At the r2SCAN meta-GGA level, tetragonal Co2 In1 Zr2 (No. 127) shows a cell volume V of 174.4 Å³ and a number of formula units Z of 2.

According to HSEsol, trigonal Ga4 N3 P1 (No. 156) has a volume of the conventional unit cell (Z = 1) of 104.2 Å³.

At the GGA-PBEsol level, hexagonal Al1 Mg3 Pt2 Y3 (No. 189) shows a unit cell volume of 193.1 Å³ and a number of atoms in the cell of 9.

According to r2SCAN meta-GGA, BaZrNb2O8 (P-3m1) has a unit cell volume (12 atoms) of 218.6 Å³.

At the GAM level, cubic C2 Ge1 Sn1 Y6 (No. 225) shows a conventional cell volume of 927.8 Å³ and a number of formula units Z of 4.

At the r²SCAN+rVV10 level, hexagonal Ba3 Na1 Ru1 (No. 194) shows a unit cell volume of 428.6 Å³ and a number of atoms in the cell of 10.

According to r2SCAN meta-GGA, rhombohedral Ag4 H2 Pd9 Sr4 (No. 166) has a unit cell volume (hexagonal axes) of 1076 Å³, a number of formula units Z of 3 and a volume per atom of 18.87 Å³.

At the r2SCAN meta-GGA level, orthorhombic Ge1 Mg1 Pt2 (No. 63) shows a volume of the unit cell of 257.8 Å³ and a number of atoms in the cell of 16.

According to GGA-PBEsol, CdZnTe2 (Fdd2) has a cell volume V (32 atoms) of 988.8 Å³.

According to r²SCAN+U, trigonal Cl12 Mg3 W2 (No. 162) has a volume of the conventional unit cell (17 atoms) of 417.5 Å³.

At the GGA-PBEsol level, tetragonal Hf3 Pb1 Zn2 (No. 123) shows a conventional cell volume (6 atoms) of 114.9 Å³ and a volume per atom of 19.15 Å³.

At the optB88-vdW level, chalcopyrite manganese germanium diarsenide shows a volume of the unit cell of 375.8 Å³ and a number of atoms in the cell of 16.

At the r2SCAN meta-GGA level, tetragonal Ag1 Al1 (No. 99) shows a volume of the conventional unit cell of 131.7 Å³, a number of formula units Z of 4 and a volume per atom of 16.46 Å³.

At the BEEF-vdW level, D023 zirconium trialuminide shows a unit-cell volume of 278.6 Å³ and a number of atoms in the cell of 16.

According to EAM (force field), L10 NiPt (No. 123) has a conventional cell volume of 25.22 Å³ and a number of formula units Z of 1.

According to r2SCAN meta-GGA, TaNb5N6 (P-62m) has a unit cell volume of 127.8 Å³ and a number of atoms in the cell of 12.

At the GGA-PBEsol level, TiAl2 (P6/mmm) shows a unit-cell volume (3 atoms) of 47.36 Å³.

At the r2SCAN meta-GGA level, tetragonal Ag1 Ga1 Hg2 Se4 (No. 121) shows a unit cell volume (Z = 2) of 435.5 Å³.

According to HSE06 hybrid DFT, cubic Ba1 O6 Sc1 Sr1 Ti1 (No. 216) has a unit cell volume (Z = 4) of 526.0 Å³ and a volume per atom of 13.15 Å³.

According to r2SCAN meta-GGA, orthorhombic Co10 Ni5 Pt1 (No. 71) has a unit cell volume of 352.5 Å³ and a number of formula units Z of 2.

At the r²SCAN+rVV10 level, Li2CdZnSb2 (P-4m2) shows a conventional cell volume of 132.0 Å³, a number of atoms in the cell of 6 and a volume per atom of 22.00 Å³.

At the SCAN level, RhSn (P63/mmc) shows a unit cell volume (4 atoms) of 75.54 Å³.

According to DFT-LDA, orthorhombic Al2 Ti1 W1 (No. 65) has a volume of the unit cell of 119.5 Å³ and a number of atoms in the cell of 8.

At the HSE06 hybrid DFT level, cubic Bi1 Ca1 Li1 (No. 216) shows a cell volume V of 376.8 Å³ and a number of formula units Z of 4.